HSE06 gives BaSbO3 in R-3 a unit cell volume (hexagonal axes, Z = 6) of 455.2 Å³.

MACE-MPA-0 (machine-learned potential) gives Ba₂Sb₂O₅ in P2₁/c, monoclinic a conventional cell volume (Z = 2) of 335.4 Å³.

PET-MAD-S 1.6 (machine-learned potential) predicts that Fr₂NaInF₆ in Fm3̄m, cubic has a volume of the unit cell of 738.0 Å³ and a number of formula units Z of 4.

r2SCAN predicts that C40 TaSi₂ has a unit cell volume of 129.7 Å³, a number of formula units Z of 3 and a volume per atom of 14.41 Å³.

r2SCAN gives TaFeCoSi in F4̄3m, cubic a unit cell volume of 197.9 Å³ and a number of atoms in the cell of 16.

PBEsol gives Fe₄Ni₃ in I4/mmm, tetragonal a unit cell volume of 150.9 Å³ and a number of atoms in the cell of 14.

PET-OMAD-S (machine-learned potential) predicts that Sc₄PdPtCd₂Zn₄ in Cm, monoclinic has a cell volume V (Z = 2) of 415.5 Å³.

MACE-MPA-0 (machine-learned potential) predicts that Hf₂ZrSiO₈ in Pmm2, orthorhombic has a unit-cell volume of 131.9 Å³ and a number of formula units Z of 1.